An interstitial Br atom in NbSrO3 (space group Pnma) was studied in r2SCAN, where its volume that one added Br atom takes up equals 21.3 Å³ and its change of the cell's net moment with one Br atom added equals 0.02 μB.